monoclinic LaTaO4 [No. 13]
functional: r2SCAN+rVV10
unit-cell volume: 163.9 Å³
number of formula units Z: 2
volume per atom: 13.66 Å³

monoclinic ordered Ba0.5Sr0.5S6 [No. 5]
functional: DFT-PBEsol
unit cell volume (28 atoms): 704.2 Å³

triclinic NaTiVTe4 [No. 1]
functional: r2SCAN+rVV10
cell volume V (Z = 2): 399.4 Å³

TaCr3Al2C2 [P3m1]
functional: MS-PBEl
unit-cell volume (8 atoms): 94.90 Å³

tetragonal SrMg2Cd2 [No. 139]
functional: r2SCAN+rVV10
conventional cell volume: 268.8 Å³
number of atoms in the cell: 10
volume per atom: 26.88 Å³

tetragonal NaBaSF [No. 129]
functional: DFT-r2SCAN
volume of the conventional unit cell (Z = 2): 180.5 Å³
volume per atom: 22.56 Å³

Ta2WMoAs4 [Amm2]
functional: DFT-r2SCAN
unit cell volume: 268.0 Å³
number of atoms in the cell: 16

orthorhombic Sc4HfSiO4(AsO4)4 [No. 74]
functional: DFT-r2SCAN
conventional cell volume: 1364 Å³
number of atoms in the cell: 120